First-principles data

Co₅Fe₂Si (Pbam); r2SCAN; density of states at the Fermi energy: 0.53 per eV per atom
Fe₃Sc₂Ge (P6₃/mmc); r2SCAN; density of states at the Fermi energy: 0.18 per eV per atom
Ce3In (Pm-3m); r2SCAN; density of states at the Fermi energy: 1.91 per eV per atom
In₂EuAs₂ (P6₃/mmc); r2SCAN+rVV10; density of states at the Fermi energy: 0.021 per eV per atom
PtAuIn4 (P4/mmm); r2SCAN; density of states at the Fermi energy: 0.33 per eV per atom
AlRh₂La₂ (C2/c); r2SCAN; density of states at the Fermi energy: 0.43 per eV per atom
In₂Sc₆C (Fm3̄m); r2SCAN; density of states at the Fermi energy: 0.62 per eV per atom
Ru2AuZn9 (P4/mmm); r2SCAN; density of states at the Fermi energy: 0.34 per eV per atom
CoFe₂MnP₂ (Pmc2₁); r2SCAN; density of states at the Fermi energy: 0.17 per eV per atom
Sr3Zn (Pnma); r2SCAN; density of states at the Fermi energy: 0.81 per eV per atom
PdSrBa (C2/m); r2SCAN+rVV10; density of states at the Fermi energy: 0.39 per eV per atom
Ru₂MnTa₃ (Cmmm); r2SCAN; density of states at the Fermi energy: 0.74 per eV per atom
Sc3Pd (Pnma); r2SCAN; density of states at the Fermi energy: 1.18 per eV per atom
ZnAuBa₂ (P4/mmm); r2SCAN; density of states at the Fermi energy: 1.10 per eV per atom
GaIn₂RhSc₃Ge₂ (Amm2); r2SCAN; density of states at the Fermi energy: 0.31 per eV per atom
AlNi₂La (P6₃/mmc); r2SCAN; density of states at the Fermi energy: 0.71 per eV per atom
ZnAuFe (P4/nmm); r2SCAN; density of states at the Fermi energy: 0.37 per eV per atom
RuWV (P4/nmm); r2SCAN; density of states at the Fermi energy: 0.59 per eV per atom
Zr₅P₂Se₄ (R3̄m); r2SCAN+rVV10; density of states at the Fermi energy: 0.27 per eV per atom
ZrTiAl2 (P4/mmm); r2SCAN; density of states at the Fermi energy: 0.78 per eV per atom
PdY₂Ge₃ (P6/mmm); r2SCAN; density of states at the Fermi energy: 0.33 per eV per atom
Y2MgSe (R-3m); r2SCAN+rVV10; density of states at the Fermi energy: 0.67 per eV per atom
Zn₆LaSr₅ (Cmmm); r2SCAN; density of states at the Fermi energy: 0.64 per eV per atom
Bi₂CrZr₃Hf₃ (P6̄2m); r2SCAN; density of states at the Fermi energy: 0.68 per eV per atom
Y2CoPt3Al4 (P-4m2); r2SCAN; density of states at the Fermi energy: 0.61 per eV per atom
Al₃PdNi₂ (P4/mmm); r2SCAN; density of states at the Fermi energy: 0.35 per eV per atom
Sn₄Zn₃MgCa₂ (P4̄m2); r2SCAN; density of states at the Fermi energy: 0.21 per eV per atom
Ga₄ScSr (P6/mmm); r2SCAN; density of states at the Fermi energy: 0.28 per eV per atom
RhY₃O (Cmcm); r2SCAN; density of states at the Fermi energy: 0.64 per eV per atom
Ga₃NiMg₃ (C2/m); r2SCAN; density of states at the Fermi energy: 0.33 per eV per atom
Sr2MgPt4Ge3 (P-4m2); r2SCAN; density of states at the Fermi energy: 0.53 per eV per atom
NiCo₅ (Cm); r2SCAN; density of states at the Fermi energy: 0.78 per eV per atom